Calculated properties

At the GGA-PBEsol level, trigonal BaIrAlO₆ (P-31m, trigonal) shows a magnetic moment per formula unit of 0.18 μB.
At the r²SCAN+rVV10 level, KHgRuBr6 (P312) shows a magnetic moment per formula unit of 0.00 μB.
At the r²SCAN level, LaCoGe (P4/nmm) shows a magnetic moment per formula unit of 0.00 μB.
According to r²SCAN+rVV10, tetragonal In₄Bi₃Sb (I-42m, tetragonal) has a magnetic moment per formula unit of 0.00 μB.
At the r²SCAN level, GdRh (Pm-3m) shows a magnetic moment per formula unit of 6.95 μB.
At the r²SCAN level, monoclinic SrRuO₃ (P2₁/m, monoclinic) shows a magnetic moment per formula unit of 0.00 μB.
At the r²SCAN+U level, Sr4CuFe3O12 (Im-3m) shows a magnetic moment per formula unit of 9.98 μB.
According to GGA-PBEsol, hexagonal Mn₂BiCl (P-6m2, hexagonal) has a magnetic moment per formula unit of 0.00 μB.
At the r²SCAN level, rhombohedral Sc₂Ti₃Zn₂ (R3m, rhombohedral) shows a magnetic moment per formula unit of 0.17 μB.
According to r²SCAN+rVV10, tetragonal WGe₂ (I4/mmm, tetragonal) has a magnetic moment per formula unit of 0.00 μB.
At the r²SCAN level, MnFeCoPt (F-43m) shows a magnetic moment per formula unit of 9.67 μB.
At the GGA-PBEsol level, hexagonal VZn₃ (P6₃/mmc, hexagonal) (remark: another spin order may be lower) shows a magnetic moment per formula unit of 0.74 μB.